DFT results

When hexagonal BaI2 is calculated with r²SCAN, the cell volume V (9 atoms) is 384.6 Å³.